Q: What does r2SCAN give for NaBC (space group P6_3/mmc)?
A: The mean lattice thermal conductivity with one isotope of each element at 300 K by the Boltzmann equation in r2SCAN is 95.63 W/(m K), the share of the heat-carrying phonons' scattering that is by four-phonon collisions at 300 K by the Boltzmann equation in r2SCAN is 10 % and the share of the lattice thermal conductivity in r2SCAN at 300 K that is left in grains of 50 nm is 49 %.

Task: estimate the r2SCAN result for BaY2PdO5 (space group P4/mbm).
Answer: mean lattice thermal conductivity with one isotope of each element at 300 K by the Boltzmann equation in r2SCAN 3.23 W/(m K) and share of the heat-carrying phonons' scattering that is by four-phonon collisions at 300 K by the Boltzmann equation in r2SCAN 10 %